DFT results

crystal  space group  system  method  remark  result
MgCdHg4Te6  P3m1  +1.5% biaxial strain in the (0001) plane, other dimensions held  r2SCAN  -  lowest optical phonon at the zone centre (negative if imaginary) 15.27 cm⁻¹
tetragonal Mg3Cu2In  P4/mmm, No. 123  biaxial ε∥ = -1.5%, (001) plane  PBEsol  -  lowest optical phonon at the zone centre (negative if imaginary) 58.94 cm⁻¹
rhombohedral GaAuBi2  R3m, No. 160  P = 1.5 GPa  r2SCAN  -  lowest optical phonon at the zone centre (negative if imaginary) 22.79 cm⁻¹
rhombohedral BeCd4Se5  R3m, No. 160  -  r2SCAN  -  lowest optical phonon at the zone centre (negative if imaginary) 24.25 cm⁻¹
monoclinic Ga2B2NAs3  Cm, No. 8  -  r2SCAN  -  lowest optical phonon at the zone centre (negative if imaginary) -581.9 cm⁻¹
triclinic ZnSc2SeTe3  P1, No. 1  -  r2SCAN  -  lowest optical phonon at the zone centre (negative if imaginary) 45.42 cm⁻¹; mean electronic relative permittivity 6.687; long-wavelength refractive index (mean over directions) 2.586
rhombohedral PdAgC2  R-3m, No. 166  -  PBEsol  -  lowest optical phonon at the zone centre (negative if imaginary) 83.68 cm⁻¹
orthorhombic N  C2221, No. 20  P = 3 GPa  HSE06+D3  doubtful: two programs disagree under rVV10  lowest optical phonon at the zone centre (negative if imaginary) 57.43 cm⁻¹
tetragonal Ta2Co  I4/mcm, No. 140  +2% equibiaxial strain in (110), other strain components zero  HSE06  -  lowest optical phonon at the zone centre (negative if imaginary) 46.45 cm⁻¹
rhombohedral Ba2La2ZnW2O12  R-3, No. 148  -  CHGNet 0.3.0 (machine-learned potential)  -  lowest optical phonon at the zone centre (negative if imaginary) 60.14 cm⁻¹
tetragonal La5YIn2N2  I4/mmm, No. 139  -  r2SCAN  -  lowest optical phonon at the zone centre (negative if imaginary) 40.04 cm⁻¹
LiRuIn2  Fm-3m  -  GAM  -  lowest optical phonon at the zone centre (negative if imaginary) 154.1 cm⁻¹